First-principles data

Within r²SCAN, Hf2SnO6 (P42/mnm) is found to have a unit cell volume (Z = 2) of 223.7 Å³.

TiRh3 (Pm-3m) was studied in GGA-PBE, where its unit cell volume (4 atoms) equals 57.15 Å³.

Within rMS-RPBEl, MgBe3Se3Te (Pmm2) is found to have a unit cell volume (Z = 1) of 169.1 Å³.

Within GGA-PBEsol, Fe3IrSi4 (R3) is found to have a unit cell volume (hexagonal axes, Z = 3) of 274.0 Å³ and a volume per atom of 11.42 Å³.

Within r2SCAN+rVV10, Nb3Se2S4 (P3m1) is found to have a unit cell volume (Z = 1) of 191.5 Å³.

Within SCAN+rVV10, MgCdZnHgSe4 (Pmm2) is found to have a unit cell volume of 210.0 Å³ and a number of formula units Z of 1.

Within r2SCAN+U, CuCoFeO4 (Imma) is found to have a unit cell volume (28 atoms) of 292.0 Å³.

CsKTaBr4I2 (I-4m2) was studied in r²SCAN, where its unit cell volume (18 atoms) equals 667.5 Å³.

KLaAs (Imm2) was studied in r²SCAN, where its unit cell volume (Z = 4) equals 378.4 Å³.

Pd8NiPt (Cmmm) was studied in PET-OMat-S (machine-learned potential), where its unit cell volume equals 298.6 Å³ and its number of formula units Z equals 2.

Within GGA-PBE, BaSrInTaO6 (F-43m) is found to have a unit cell volume of 578.0 Å³ and a number of atoms in the cell of 40.

Within SevenNet-0 (machine-learned potential), Cd4S3Te (Cmmm) is found to have a unit cell volume of 365.5 Å³, a number of atoms in the cell of 16 and a volume per atom of 22.85 Å³.

Within r²SCAN, Cs5AuBr4 (I4/mmm) is found to have a unit cell volume of 976.2 Å³, a number of atoms in the cell of 20 and a volume per atom of 48.81 Å³.

Within PET-OMAD-S (machine-learned potential), SrAgBi (P63/mmc) is found to have a unit cell volume (6 atoms) of 174.1 Å³ and a volume per atom of 29.01 Å³.

CaYCuO3 (P21/c) was studied in r²SCAN, where its unit cell volume (Z = 4) equals 357.1 Å³.

KLi2S2 (I4/mmm) was studied in GGA-PBE, where its unit cell volume equals 198.6 Å³ and its number of formula units Z equals 2.

Within r²SCAN, Sr2Zr3O8 (C2/m) is found to have a unit cell volume of 400.4 Å³ and a number of formula units Z of 2.

Within HSE, zircon-type hafnium orthosilicate is found to have a unit cell volume of 259.0 Å³ and a number of atoms in the cell of 24.

Within r²SCAN, CaMgF4 (C2/c) is found to have a unit cell volume (24 atoms) of 293.5 Å³.

Mn6Cd2CN (P4/mmm) was studied in GGA-PBE, where its unit cell volume equals 130.1 Å³ and its number of formula units Z equals 1.

Within r²SCAN, hexagonal Mn3Ge is found to have a unit cell volume of 109.3 Å³ and a number of formula units Z of 2.

BaSrAsI (R3m) was studied in LDA, where its unit cell volume (hexagonal axes, 12 atoms) equals 432.6 Å³ and its volume per atom equals 36.05 Å³.

TaNbSi2P2 (P4mm) was studied in GGA-PBEsol, where its unit cell volume (6 atoms) equals 88.95 Å³ and its volume per atom equals 14.83 Å³.

In3PBi2 (P4/mmm) was studied in GGA-PBEsol, where its unit cell volume equals 151.4 Å³ and its number of formula units Z equals 1.